First-principles data

With DFT (r2SCAN), we obtain for LiYCr2O8 [I-4m2] a CBM effective mass of 1.30 m₀.
With DFT (r2SCAN), we obtain for PtN2 [Pa-3] (+1.5% uniaxial strain along [001], other dimensions held) a CBM effective mass of 0.53 m₀.